DFT results

## HgSnS (P2_1/m, #11)
r²SCAN+rVV10 results
unit cell volume (6 atoms): 164.2 Å³
volume per atom: 27.36 Å³

## BaZnCd (C2/m, #12)
HISS results
unit cell volume (Z = 4): 354.5 Å³
volume per atom: 29.55 Å³

## Tm2ZnS4 (Pnma)
r2SCAN meta-GGA results
unit cell volume (Z = 4): 644.8 Å³

## TaRhNiZn (I-4m2, #119)
PET-OMat-S (machine-learned potential) results
unit cell volume: 112.3 Å³
number of atoms in the cell: 8

## Co4Si3Ge (Cm, #8)
DFT-LDA results
unit cell volume: 186.1 Å³
number of formula units Z: 2

## Fe3Ni2 (C2/m, #12)
GGA-PBEsol results
unit cell volume: 109.0 Å³
number of formula units Z: 2

## VNi (Amm2, #38)
r²SCAN+rVV10 results
unit cell volume (Z = 6): 139.7 Å³
volume per atom: 11.64 Å³

## La3Fe2N6 (I4/mmm, #139)
r2SCAN meta-GGA results
unit cell volume: 298.1 Å³
number of formula units Z: 2